{"formula": "a-La2O3-SiO2 (42.5 mol% SiO2, balance La2O3)", "xc": "r²SCAN with HSE06's shift", "remark": "a learned potential made the glass", "calculated Tauc optical gap [eV]": 5.526, "refractive index (633 nm)": 1.942}